Computed values

Na₂HgO₂ (I4/mmm, #139) by r2SCAN → bulk modulus 51 GPa
NbBr4 (C2/m) by r2SCAN+rVV10 → bulk modulus 19 GPa